First-principles data

crystal  space group  method  result
AtC2Cs3F3O6Pb2Tl  P-6m2  HSE06 with spin-orbit coupling  HSE06 band gap including spin-orbit coupling 1.87 eV; HSE06 spin splitting at the valence band maximum 972 meV; difference between the minimum direct gap and the fundamental gap (HSE06+SOC) 0.00 eV; valley splitting Δv of the valence band edge at the HSE06 level 972 meV
ZnHfN2  P3m1  HSE06 with spin-orbit coupling  HSE06 band gap including spin-orbit coupling 3.31 eV; HSE06 spin splitting at the valence band maximum 0.000 meV; linear spin-splitting coefficient at the valence band maximum (HSE06) 0.02 eV Å; Rashba contribution to the spin texture at the valence band edge (HSE06) 0.00 %; HSE06 spin-splitting energy ΔE at the CBM 23 meV; valley splitting Δv of the valence band edge at the HSE06 level 0.000 meV
PbPoO3  Cc  HSE06 with spin-orbit coupling  HSE06 band gap including spin-orbit coupling 2.66 eV; HSE06 spin splitting at the valence band maximum 34 meV; linear spin-splitting coefficient at the valence band maximum (HSE06) 0.44 eV Å; Rashba contribution to the spin texture at the valence band edge (HSE06) 48 %; fraction of the valence-band-edge spin texture along a single axis (HSE06) 99 %; overall proportion of VBM spin polarization along one axis from HSE06 99 %